Calculated properties

BiOF [R-3m] by PBEsol => volume of the conventional unit cell (hexagonal axes) 275.5 Å³, number of atoms in the cell 18